First-principles data

La₅Cu₂Ag in I4/mcm, No. 140; r2SCAN; ρλ along the worst axis 32.1 ×10⁻¹⁶ Ω m²; transport spin polarization Pt -10 %